Task: estimate the r²SCAN shifted to the HSE06 gap result for Cs2CdCr4O14·2H2O (P-1).
Answer: refractive index at long wavelengths 1.88, electronic permittivity 3.52, refractive index at 589 nm 1.94, birefringence at long wavelengths 0.100, birefringence at 589 nm 0.108 and Abbe number 19

Q: What does r²SCAN shifted to the HSE06 gap give for barium ruthenium oxide (Ba2Ru7O18) (P-1)?
A: The refractive index at long wavelengths is 3.69, the electronic permittivity is 13.6, the refractive index at 589 nm is 3.68, the birefringence at long wavelengths is 0.333, the birefringence at 589 nm is 1.122 and the onset of direct absorption at 1 per μm is 1.19 eV.

Task: estimate the r²SCAN shifted to the HSE06 gap result for rubidium bismuth magnesium fluoride (Rb2BiMg3F12) (R-3m).
Answer: refractive index at long wavelengths 1.49, electronic permittivity 2.21, refractive index at 589 nm 1.53 and birefringence at long wavelengths 0.013

Q: What does r²SCAN+rVV10 shifted to the HSE06 gap give for Ge2OBr2 (C2/m)?
A: The refractive index at long wavelengths is 2.15, the electronic permittivity is 4.64, the refractive index at 589 nm is 2.28, the birefringence at long wavelengths is 0.494, the birefringence at 589 nm is 0.632 and the Abbe number is 12.

Task: estimate the r²SCAN+rVV10 shifted to the HSE06 gap result for Rb4H2ClF (P2/m).
Answer: refractive index at long wavelengths 1.56, electronic permittivity 2.43, refractive index at 589 nm 1.59, birefringence at long wavelengths 0.007, birefringence at 589 nm 0.009 and Abbe number 28

Q: What does r²SCAN+rVV10 shifted to the HSE06 gap give for GaPSe3S (P1)?
A: The refractive index at long wavelengths is 2.55, the electronic permittivity is 6.49, the refractive index at 589 nm is 2.72, the birefringence at long wavelengths is 0.092, the birefringence at 589 nm is 0.095 and the onset of direct absorption at 1 per μm is 3.17 eV.

Q: What does r²SCAN+rVV10 shifted to the HSE06 gap give for rubidium uranium sulfide (Rb4US5) (I4)?
A: The refractive index at long wavelengths is 2.07, the electronic permittivity is 4.28, the refractive index at 589 nm is 2.25, the birefringence at long wavelengths is 0.126, the birefringence at 589 nm is 0.166 and the onset of direct absorption at 1 per μm is 2.53 eV.

Q: What does r²SCAN+rVV10 shifted to the HSE06 gap give for ordered LiSn0.5Ge0.5Br3 (R3)?
A: The refractive index at long wavelengths is 2.10, the electronic permittivity is 4.43, the refractive index at 589 nm is 2.21, the birefringence at long wavelengths is 0.025, the birefringence at 589 nm is 0.034 and the Abbe number is 14.

Task: estimate the r²SCAN+rVV10 shifted to the HSE06 gap result for barium aluminum phosphide (Ba3AlP3) (P21/c).
Answer: refractive index at long wavelengths 2.76, electronic permittivity 7.61, refractive index at 589 nm 3.57, birefringence at long wavelengths 0.092, birefringence at 589 nm 0.577 and onset of direct absorption at 1 per μm 2.02 eV

Q: What does r²SCAN shifted to the HSE06 gap give for SrTiGeO5 (P21/c)?
A: The refractive index at long wavelengths is 1.97, the electronic permittivity is 3.87, the refractive index at 589 nm is 2.02, the birefringence at long wavelengths is 0.150, the birefringence at 589 nm is 0.171 and the Abbe number is 27.

Task: estimate the r²SCAN shifted to the HSE06 gap result for Rb2KTcO4 (I-4).
Answer: refractive index at long wavelengths 1.85, electronic permittivity 3.42, refractive index at 589 nm 1.92, birefringence at long wavelengths 0.130, birefringence at 589 nm 0.141 and onset of direct absorption at 1 per μm 2.62 eV

Q: What does r²SCAN+U shifted to the HSE06 gap give for SrMnTeO6 (P312)?
A: The refractive index at long wavelengths is 1.97, the electronic permittivity is 3.89, the refractive index at 589 nm is 2.03, the birefringence at long wavelengths is 0.131, the birefringence at 589 nm is 0.155 and the Abbe number is 22.